Calculations on Ta5MoIr6 (space group Cm) (close pair) with SCAN+rVV10 (remark: doubtful: it includes the strain energy of another functional's geometry) yield a defect pairing energy (negative when pairing is favourable) of 0.126 eV.

With HSE06, we obtain for Mg₁₂B₂₃C (space group C2, no. 5) (middle one of the dopant pairs) (remark: doubtful: it includes the strain energy of another functional's geometry) a defect pairing energy (negative when pairing is favourable) of -0.007 eV.

Calculations on Nb₅AsTe₂ (space group Pm, no. 6) (distant dopant pair) with HSE06 (remark: doubtful: it includes the strain energy of another functional's geometry) yield a defect pairing energy (negative when pairing is favourable) of -1.192 eV.

With r2SCAN+rVV10, we obtain for Co13Au2Ni12 (space group Cm) (close pair) (remark: doubtful: it includes the strain energy of another functional's geometry) a defect pairing energy (negative when pairing is favourable) of -0.093 eV.

With HSEsol, we obtain for K2Cu4Nb2TeSe7 (space group P1) (close pair) (remark: doubtful: it includes the strain energy of another functional's geometry) a defect pairing energy (negative when pairing is favourable) of -0.036 eV.

With rev-vdW-DF2, we obtain for W3AgRh8 (space group P1) (far pair) (remark: doubtful: it includes the strain energy of another functional's geometry) a defect pairing energy (negative when pairing is favourable) of 0.031 eV.

With PBEsol, we obtain for Zn₈BS₉ (space group Cm, no. 8) (middle one of the dopant pairs) a defect pairing energy (negative when pairing is favourable) of -0.287 eV.